ZnMgAlOx glass (Zn:Mg:Al = 54:27:19)
functional: r2SCAN+rVV10
remark: a learned potential made the glass; this method failed its lab check; its conductivities tend to be low
Allen-Feldman thermal conductivity at 300 K: 0.893 W/(m K)
thermal diffusivity at 300 K: 0.338 mm²/s

amorphous Zr42Hf32Si26 oxide
functional: r2SCAN+rVV10
remark: a learned potential made the glass; this method failed its lab check; its conductivities tend to be low
Allen-Feldman thermal conductivity at 300 K: 0.781 W/(m K)
thermal diffusivity at 300 K: 0.336 mm²/s

HfBaZrOx glass (Hf:Ba:Zr = 53:35:12)
functional: r2SCAN+rVV10
remark: a learned potential made the glass; this method failed its lab check; its conductivities tend to be low
Allen-Feldman thermal conductivity at 300 K: 0.590 W/(m K)
thermal diffusivity at 300 K: 0.282 mm²/s

SiZnAlOx glass (Si:Zn:Al = 66:18:16)
functional: r2SCAN+rVV10
remark: a learned potential made the glass; this method failed its lab check; its conductivities tend to be low
Allen-Feldman thermal conductivity at 300 K: 0.871 W/(m K)
thermal diffusivity at 300 K: 0.454 mm²/s

SiGeCaOx glass (Si:Ge:Ca = 55:34:11)
functional: r2SCAN+rVV10
remark: a learned potential made the glass; this method failed its lab check; its conductivities tend to be low
Allen-Feldman thermal conductivity at 300 K: 0.704 W/(m K)
thermal diffusivity at 300 K: 0.384 mm²/s

AsTe glass (atomic ratio As:Te = 10:90)
functional: r2SCAN+rVV10
remark: a learned potential made the glass; this method failed its lab check; its conductivities tend to be low
Allen-Feldman thermal conductivity at 300 K: 0.140 W/(m K)
thermal diffusivity at 300 K: 0.124 mm²/s

SiBaAlPOx glass (Si:Ba:Al:P = 68:16:10:6)
functional: r2SCAN+rVV10
remark: a learned potential made the glass; this method failed its lab check; its conductivities tend to be low
Allen-Feldman thermal conductivity at 300 K: 0.723 W/(m K)
thermal diffusivity at 300 K: 0.414 mm²/s

titanium hafnium oxide glass (Ti0.92Hf0.08O2)
functional: r2SCAN+rVV10
remark: a learned potential made the glass; this method failed its lab check; its conductivities tend to be low
Allen-Feldman thermal conductivity at 300 K: 1.16 W/(m K)
thermal diffusivity at 300 K: 0.439 mm²/s